DFT results

We ran r2SCAN+DMFT at 600 K with a fixed double counting, paramagnetic, with an assumed rate for phonons on Fe$_3$Al$_8$ [C2/c] (remark: with mostly assumed scattering) and found that its DMFT resistivity at 600 K is 126 μΩ·cm and its Seebeck coefficient S at T = 600 K from dynamical mean-field theory is 8.3 uV/K.

We ran r2SCAN+DMFT at 600 K, paramagnetic, with an assumed rate for phonons on AgNiCoPdO4 [P2/m] (double counting: following, bands: r2scan, kelvin: 600) (remark: with mostly assumed scattering) and found that its DMFT resistivity at 600 K is 131 μΩ·cm.